Calculated properties

When orthorhombic IrSbSe [Pca2₁] is calculated with r²SCAN with spin–orbit coupling, the r2SCAN gap with SOC is 1.11 eV.
When orthorhombic BaAgP₃O₉ [P2₁2₁2₁] is calculated with r²SCAN with spin–orbit coupling, the r2SCAN gap with SOC is 3.68 eV.
We ran r²SCAN with spin–orbit coupling on trigonal KLaCdBr₆ [P3̄1c] and found that its r2SCAN gap with SOC is 3.98 eV.